Calculated properties

Crystal, Space group, Theory, Result
AuCu2AsSe2S2, Cmm2, PET-OMat-S (machine-learned potential), unit cell volume (Z = 2) 348.1 Å³; volume per atom 21.76 Å³
ordered Hf0.5Ti0.5Pd3, Fm-3m, r²SCAN, unit cell volume 491.5 Å³; number of atoms in the cell 32; volume per atom 15.36 Å³
RhVO4, Pnc2, r²SCAN+U, unit cell volume 120.5 Å³; number of formula units Z 2; volume per atom 10.04 Å³
SrCu2Ga2, P4/nmm, GGA-PBEsol, unit cell volume 183.0 Å³; number of formula units Z 2
AgCuCoSn, R3m, GGA-PBEsol, unit cell volume (hexagonal axes) 357.4 Å³; number of atoms in the cell 24
BaPdHfS3, Cmcm, r²SCAN, unit cell volume (24 atoms) 516.2 Å³
ordered In0.5Ga0.5N, Pna2_1, GFN1-xTB (tight binding), unit cell volume (16 atoms) 237.9 Å³
FeOs3In12, Amm2, AM05, unit cell volume (32 atoms) 698.4 Å³; volume per atom 21.83 Å³